Calculated properties

r2SCAN+rVV10 run on Mg2(CH2O2N)(BO3) (C2) finished: cell volume (Z = 2) = 312.0 Å³
GGA-PBEsol run on Co2 Mn1 Ni4 Pt1 (Pmm2) finished: volume of the unit cell = 89.51 Å³, number of formula units Z = 1
EAM (force field) run on Cu7 Ti2 (C2/m) finished: cell volume (18 atoms) = 238.6 Å³, volume per atom = 13.26 Å³
r2SCAN+rVV10 run on Cu1 La1 Lu1 Sb1 Te2 (Cmcm) finished: unit-cell volume = 656.9 Å³, number of atoms in the cell = 24
GGA-PBEsol run on Ca3 Pd2 (R-3) finished: unit-cell volume (hexagonal axes, 45 atoms) = 1125 Å³
PET-OMat-S (machine-learned potential) run on Y2LaCu (P4mm) finished: volume of the unit cell (Z = 1) = 113.3 Å³
r2SCAN+D3(BJ) run on Hf1 S2 Se4 Ta2 (P3m1) finished: unit cell volume = 204.5 Å³, number of atoms in the cell = 9
r2SCAN+U run on wurtzite cobalt(II) oxide finished: cell volume V = 47.76 Å³, number of formula units Z = 2, volume per atom = 11.94 Å³
MACE-MPA-0 (machine-learned potential) run on Al1 Cr3 N1 (Pm-3m) finished: unit-cell volume (Z = 1) = 56.38 Å³
PET-OMAD-S+D3(BJ) (machine-learned potential) run on zinc-blende aluminum phosphide (F-43m) finished: unit cell volume = 159.7 Å³, number of formula units Z = 4, volume per atom = 19.96 Å³
r²SCAN run on KCoO2 (P4/nmm) finished: volume of the unit cell = 113.4 Å³, number of atoms in the cell = 8, volume per atom = 14.17 Å³
r2SCAN+U run on Ag3NiNbO5 (P-1) finished: cell volume (Z = 4) = 548.0 Å³, volume per atom = 13.70 Å³